Simulation summary

## K3BiTe3 (potassium bismuth telluride) (space group P2_13), light: 520, lifetime: 1, gap: HSE06, bands: semilocal
AMSET (on r²SCAN's bands) results
electron mobility in the cell: 2.9 cm² V⁻¹ s⁻¹
hole mobility μ_p in the solar cell: 2.9 cm² V⁻¹ s⁻¹